Computed values

| formula | space group | case | functional | remark | magnetic moment per atom [μB/atom] |
|---|---|---|---|---|---|
| V2O5 | Cm | - | r²SCAN+U+rVV10 | - | 0.00 |
| La8Si5ON14 | P-1 | - | r2SCAN | - | 0.00 |
| Pd2BaGe | Pnma | - | r2SCAN | - | 0.00 |
| FeGe2F6 | P-1 | biaxially strained by -1% in the (001) plane | HSE06 | - | 0.44 |
| MnBiCa2O6 | Cmc21 | - | r²SCAN+U | - | 0.20 |
| GeS2 | Fd-3m | - | r²SCAN+rVV10 | - | 0.00 |
| Mn4H3 | P-42m | - | r2SCAN | - | 0.00 |
| Cu3PbRb4F12 | Im-3m | - | r²SCAN+U | - | 0.00 |
| C20H36Cl2CuN12O8 | P-1 | - | r²SCAN+rVV10 | - | 0.01 |
| Co3CuS8 | R-3 | - | r2SCAN | - | 0.17 |
| Eu2Ba2SbAsO | I4mm | - | r²SCAN+rVV10 | - | 2.00 |
| Co6BSn2(111) | Fm-3m | 12.9 Å slab | r2SCAN | doubtful | 0.89 |
| Sc3Zr3FeBi2 | P-62m | - | r2SCAN | - | 0.13 |
| SnCuBa2S5 | Cmc21 | - | r²SCAN+rVV10 | - | 0.00 |
| ordered GdI0.5Cl2.5 | Amm2 | - | r2SCAN | the magnetic order is undecided | 1.75 |
| MnS | P63/mmc | - | r2SCAN | - | 0.00 |
| Fe2Sr2O5 | Fmmm | - | HSE06 | - | 0.00 |
| MoLuO4F | P21/c | - | HSE06 | - | 0.00 |
| Tl3Ga5O12 | Pc | - | r²SCAN+rVV10 | - | 0.00 |
| CrRbTe2 | R3m | - | optB86b-vdW+U | - | 0.75 |
| CrCs2Te2 | Ibam | - | r2SCAN | the magnetic order is undecided | 0.80 |
| MnAs4 | C2/m | - | r2SCAN | - | 0.00 |
| Ni21Mo2B7 | Fm-3m | - | r2SCAN | the magnetic order is undecided | 0.02 |
| FeZn | P4/mmm | (110) surface, 10.7 Å film | HISS | doubtful: the cells may be in different spin or electronic states, so their differences needn't come from the stated change | 1.42 |
| C8H9F8N4NiP | P4/nmm | - | r²SCAN+rVV10 | - | 0.00 |
| Cr3Ag2SbS8 | R-3m | - | r2SCAN | - | 0.00 |
| Co8MoNb2Ta | P3m1 | - | AM05 | - | 0.50 |
| RbFeI3 | P63/mmc | spins parallel | r2SCAN | - | 0.80 |
| Sc5CuS8 | F-43m | - | HSE06 | - | 0.00 |
| OsLa3O7 | Cmcm | - | r2SCAN | - | 0.00 |
| AgPtO5As | C2/c | - | r²SCANh | - | 0.00 |
| VTaAm2O6 | P21/c | - | r²SCAN+U | - | 1.00 |